Computed values

Formula & Space group & Method & Remark & Result \\
\hline
ordered PbPtS$_{0.5}$Se$_{1.5}$ & #99 & PET-OMAD-S (machine-learned potential) & - & cell volume V 176.4 Å³; number of atoms in the cell 8; volume per atom 22.04 Å³ \\
C$_{15}$H$_{13}$N$_3$O$_3$ & #2 & r²SCAN+rVV10 & - & cell volume V 656.2 Å³; number of atoms in the cell 68 \\
ZnHf$_4$Se$_8$ & #51 & r²SCAN+rVV10 & - & cell volume V 622.7 Å³; number of formula units Z 2 \\
Cs2PbO3 & Cmcm & r²SCAN+rVV10 & - & cell volume V (Z = 4) 529.9 Å³ \\
LiZn2 & P6/mmm & DFT-PBEsol & - & cell volume V (3 atoms) 43.03 Å³ \\
chalcopyrite ZnSiAs$_2$ & #122 & PET-OMat-S+D3(BJ) (machine-learned potential) & - & cell volume V 342.2 Å³; number of atoms in the cell 16 \\
CdSn$_3$O$_4$ & #99 & rev-vdW-DF2 & - & cell volume V (8 atoms) 144.3 Å³ \\
SrHf2Pt2 & I4/mmm & DFT (r2SCAN) & - & cell volume V 233.7 Å³; number of atoms in the cell 10 \\
EuNi2Ga & P63/mmc & DFT (r2SCAN) & - & cell volume V 145.4 Å³; number of formula units Z 2; volume per atom 18.17 Å³ \\
CuNi3Al4 & Im-3m & MACE-MPA-0 (machine-learned potential) & - & cell volume V (16 atoms) 195.8 Å³; volume per atom 12.24 Å³ \\
Na$_3$Li$_2$Ge$_3$ & #193 & DFT (r2SCAN) & - & cell volume V (Z = 2) 326.4 Å³; volume per atom 20.40 Å³ \\
NbWS$_4$ & #187 & PBE+D3(BJ) & - & cell volume V (6 atoms) 107.9 Å³ \\
Li7NbAs4 & C2/c & DFT-PBEsol & - & cell volume V 884.9 Å³; number of atoms in the cell 48 \\
hexagonal InN & - & DFT-PBE & - & cell volume V 63.94 Å³; number of formula units Z 2 \\
aluminum dichloride & Pnna & DFT (r2SCAN) & - & cell volume V (Z = 8) 713.8 Å³; volume per atom 29.74 Å³ \\
Li2PbSnSeS3 & Cm & DFT (r2SCAN) & - & cell volume V 375.0 Å³; number of atoms in the cell 16; volume per atom 23.44 Å³ \\
KMoCl6 & C2/c & r²SCAN+U+rVV10 & - & cell volume V (Z = 4) 862.7 Å³ \\
MnFe$_2$Ni$_3$ & #10 & DFT (r2SCAN) & doubtful: it relaxed to a cell whose proportions differ from the given one's by over 8% & cell volume V (Z = 1) 69.51 Å³ \\
LuGeBi & Cmcm & DFT (r2SCAN) & - & cell volume V (Z = 4) 293.9 Å³ \\
W$_2$NiRh & #25 & DFT (r2SCAN) & - & cell volume V 55.64 Å³; number of atoms in the cell 4; volume per atom 13.91 Å³ \\
Cs$_4$NiO$_5$ & #2 & r²SCAN+U & - & cell volume V 489.2 Å³; number of formula units Z 2 \\
Zn$_2$Ga & #187 & DFT (r2SCAN) & - & cell volume V 93.00 Å³; number of atoms in the cell 6; volume per atom 15.50 Å³ \\
intermetallic Pr₇Ni₈AlBi₈ & No. 216 & hybrid DFT (HSE06) & - & cell volume V 2281 Å³; number of atoms in the cell 96 \\
ordered Na₀.₇₅Li₀.₂₅DyPd₆O₈ & Imm2 & hybrid DFT (HSE06) & - & cell volume V 1501 Å³; number of atoms in the cell 128; volume per atom 11.73 Å³ \\
CaSn$_2$P$_2$ & #166 & vdW-DF3-opt2 & - & cell volume V (hexagonal axes, Z = 3) 367.2 Å³ \\
Pr$_3$Ni$_2$Au$_6$Ge$_3$ & #58 & DFT-PBE & - & cell volume V (28 atoms) 561.1 Å³ \\
NaNb$_2$O$_5$ & #63 & DFT (r2SCAN) & - & cell volume V 425.3 Å³; number of atoms in the cell 32 \\
K$_3$Mo$_4$O$_{12}$ & #123 & DFT (r2SCAN) & - & cell volume V 235.0 Å³; number of formula units Z 1 \\
Rb2SO2F4 & I4/mmm & DFT-PBEsol & - & cell volume V 299.0 Å³; number of formula units Z 2 \\
BiVO$_4$ & #8 & DFT-PBE & - & cell volume V 739.1 Å³; number of atoms in the cell 36 \\
HgZn$_2$Se$_2$Te & #156 & PET-OMAD-S (machine-learned potential) & - & cell volume V 157.6 Å³; number of atoms in the cell 6 \\
SnTe & #109 & revTPSS & - & cell volume V 256.1 Å³; number of formula units Z 4 \\